Simulation summary

According to MACE-MPA-0 (machine-learned potential), FeLuO₆Sr₂ (space group Fm3̄m) (remark: not the ground state) has a wavenumber of the lowest-lying optical phonon at the Brillouin zone centre (negative if imaginary) of -122.6 1/cm.
According to r²SCAN, Li₃Np₃RuS₈ (space group R3̄m) has a Ru–S nearest-neighbor distance of 2.47 Å, a Li–S nearest-neighbor distance of 2.67 Å and a Np–S nearest-neighbor distance of 2.74 Å.
At the r2SCAN+rVV10 shifted to the HSE06 gap level, AcPuRb₂S₄ (space group P2/m) shows a n(0) of 2.05, a high-frequency dielectric constant of 4.22, a refractive index at 589 nm of 2.13, a birefringence Δn at long wavelengths of 0.137, an optical birefringence at 589 nm of 0.179 and a direct absorption edge (α = 1 μm⁻¹) of 3.02 eV.
At the r2SCAN+U level, Zn2FeSbO6 (space group R3) shows a ΘCW of -60 K.
According to r2SCAN+rVV10, K2SnO2 (space group P-1) has a calculated energy gap of 1.71 eV.
At the r2SCAN+rVV10 level, C₄H₁₄Br₂N₂O (space group C2/c) shows a 2p-projected electron count per N site in the occupied bands of 3.6, a centre of gravity of the occupied N 2p states with respect to the top of the valence band of -7.61 eV, a 4p-projected electron count per Br site in the occupied bands of 5.7 and a centre of gravity of the occupied Br 4p states with respect to the top of the valence band of -0.46 eV.
At the r2SCAN+U level, Ca₂HfMnO₆ (space group P2₁/c) shows a calculated energy gap of 2.64 eV.
According to r2SCAN + SOC, n-type carriers in Pt₄Sb₄Zr₃ (space group I4̄2m) (remark: The undoped crystal's own electrons and holes change the coefficient by 10 μV/K or more up to 10¹⁸ per cm³ at 900 K, and the second set's often at heavier doping and lower temperature too. Those values hang on the gap, and on giving electrons and holes the same relaxation time. HSE06 gives these bands a gap of 1.31 eV) has a thermoelectric power at 600 K and a carrier density of 1e+18 cm⁻³ of -629 μV/K, a thermoelectric power at 600 K and a carrier density of 1e+19 cm⁻³ of -433 μV/K, a thermoelectric power at 600 K and a carrier density of 1e+20 cm⁻³ of -252 μV/K and a thermoelectric power at 600 K and a carrier density of 1e+21 cm⁻³ of -119 μV/K.
At the AM05 level, ordered Bi₂Sn₀.₅Si₀.₅O₅ (space group Cm) (remark: doubtful: it includes the strain energy of another functional's geometry) shows an excess enthalpy over a mechanical mixture of Cmc21 Bi₂SnO₅ and Cmc21 Bi₂SiO₅ of 14.93 meV per atom.
At the MACE-MPA-0 (machine-learned potential) level, Ge₂Hf₂PTiZr₃ (space group Amm2) (Amm2 ordering, 33% unlike pairs) shows an enthalpy of formation of -0.86 eV atom⁻¹.
At the r²SCAN level, uranium oxide tetrafluoride (space group R3m) shows a principal component of the electric field gradient at the uranium site of 69.8 ×10²¹ V/m², a η of the EFG at U of 0.64, a principal component of the electric field gradient at the oxygen site of 2.30 ×10²¹ V/m², a η of the EFG at O of 0.38, a magnitude of e²qQ/h at the O site of 1.43 MHz and a highest O NQR frequency of 0.417 MHz.
At the r2SCAN+U+rVV10 level, ordered Cs₀.₅Rb₀.₅FeBr₄ (space group P1̄) shows a ΔE_hull of 33 meV per atom and a calculated density of 3.55 g/cm³.
At the GGA-PBEsol level, zircon-type calcium chromate shows a calculated minimum direct band gap of 2.227 eV.
At the r2SCAN+rVV10 level, Fm-3m BaO(100) on F-43m BeSe(110) shows a W_sep of 0.256 J/m^2, a smallest cross-interface atomic separation of 3.45 Å and an interface dipole potential of -0.360 eV.
At the rev-vdW-DF2 level, C15 LaRu₂ shows an enthalpy of formation of -0.11 eV atom⁻¹.
At the r2SCAN+rVV10 level, LaSb₃Se₆ (space group P2₁/m) shows an enthalpy of formation of -0.80 eV atom⁻¹.